First-principles data

We ran r2SCAN+rVV10 on LaB4N5 [Pmn21, orthorhombic] and found that its magnetic moment is 0.00 μB/formula unit.
We ran r2SCAN+U on CuMgV2O6 [C2, monoclinic] (remark: the magnetic order is undecided) and found that its total spin moment is 1.0 μB per formula unit.
We ran r2SCAN on calcium dioxide (CaO2) [P42/mnm, tetragonal] and found that its total magnetization is 0.00 μB per formula unit.
When Mn3Sn [Fm-3m, cubic] is calculated with PBEsol+SOC (remark: not the ground state), the magnetic moment is 6.90 μB per formula unit.
We ran r2SCAN on parascandolaite (potassium trifluoromagnesate) and found that its total magnetization is 0.00 μB per formula unit.
We ran r2SCAN+rVV10 on Sc2GeTe4 [R-3m] and found that its total magnetic moment is 0.00 μB/formula unit.
We ran r2SCAN+rVV10 on CsTi8Sb9 [P-6m2, hexagonal] and found that its total magnetic moment per formula unit is 0.00 μ_B.
We ran r2SCAN+rVV10 on BiSc3Ge6Se12 [C2/m, monoclinic] and found that its net magnetic moment is 0.00 μB/formula unit.
When Na2Pd2Sn [R-3m, rhombohedral] is calculated with r2SCAN, the total magnetic moment per formula unit is 0.00 μB.
We ran r2SCAN on RuRhP [Pnma, orthorhombic] and found that its magnetic moment is 0.00 μB per formula unit.
When Y3Ni2GeSi [Pbcm, orthorhombic] is calculated with PBE, the magnetic moment is 0.00 μB/formula unit.
We ran r2SCAN on zinc platinocyanide (ZnPt(CN)4) [Cccm, orthorhombic] and found that its magnetic moment is 0.00 μB/formula unit.